According to r²SCAN, TaVNiB2 [Imm2, #44] has a volume of the unit cell (10 atoms) of 101.7 Å³ and a volume per atom of 10.17 Å³.

At the LDA level, YAu2Si2 [I4/mmm] shows a volume of the conventional unit cell (10 atoms) of 176.0 Å³.

At the r²SCAN level, HfWRe2N6 [Cmcm] shows a volume of the unit cell (40 atoms) of 453.2 Å³.

According to PET-MAD-S 1.6 (machine-learned potential), MgScPt2Ga2 [P-3m1] has a conventional cell volume of 99.50 Å³, a number of atoms in the cell of 6 and a volume per atom of 16.58 Å³.